Computed values

Crystal & Space group & Method & Heat of formation [eV/atom] \\
\hline
BaINa$_3$O$_6$ & C2, monoclinic & r²SCAN & -1.51 \\
InGa2As3 & I-4m2 & GGA-PBE & -0.30 \\
AuPS$_4$ & C2/m, monoclinic & r²SCAN & -0.20 \\
Na2Nb2TeS3 & P3m1 & r²SCAN & -1.22 \\